We ran GGA-PBEsol on ordered Ba0.75Sr0.25Se0.75Te0.25 (No. 47) and found that its unit-cell volume is 284.7 Å³, its number of atoms in the cell is 8 and its volume per atom is 35.59 Å³.
We ran r²SCAN on Co2NiPd11Sb2 (No. 139) and found that its unit-cell volume is 481.5 Å³, its number of atoms in the cell is 32 and its volume per atom is 15.05 Å³.
When Ca3Ir2O9 (No. 167) is calculated with r²SCAN, the unit-cell volume (hexagonal axes, 84 atoms) is 1002 Å³ and the volume per atom is 11.93 Å³.
When Cs2KRhF6 (No. 225) is calculated with PET-MAD-S 1.6+D3(BJ) (machine-learned potential), the unit-cell volume is 731.7 Å³ and the number of atoms in the cell is 40.
We ran rev-vdW-DF2 on Sc6In2O (No. 225) and found that its unit-cell volume is 711.2 Å³ and its number of atoms in the cell is 36.
When ordered MgS0.5Se0.5 (No. 156) is calculated with GGA-PBEsol, the unit-cell volume (4 atoms) is 97.07 Å³ and the volume per atom is 24.27 Å³.
We ran r²SCAN on Zr3TiO6Se2 (No. 6) and found that its unit-cell volume is 182.1 Å³ and its number of formula units Z is 1.
When Tl-2201 (TBCCO-2201) (No. 139) is calculated with SevenNet-l3i5 (machine-learned potential), the unit-cell volume (22 atoms) is 365.4 Å³.
When Ge2ON2 (Cmc21) is calculated with r²SCAN, the unit-cell volume (Z = 4) is 276.0 Å³.
When Li2ClF (No. 129) is calculated with r²SCAN, the unit-cell volume is 101.7 Å³ and the number of atoms in the cell is 8.
When CsGaP2 (No. 19) is calculated with r²SCAN, the unit-cell volume is 445.6 Å³ and the number of atoms in the cell is 16.
We ran MACE-MPA-0 (machine-learned potential) on HfTiGe2Si2 (C2) and found that its unit-cell volume (12 atoms) is 192.0 Å³.